Simulation summary

a photovoltaic cell's simulation (drift-diffusion, with HSE06's gap and AMSET on r²SCAN's bands) gives Ca2PbTe3 [#139] a laser power converter efficiency at a wavelength of 638 nm of 24.6 %, a fill factor under 638 nm laser illumination of 77 %, a Jsc/Pin (638 nm laser) of 515 mA/W and a Voc (638 nm laser) of 0.62 V.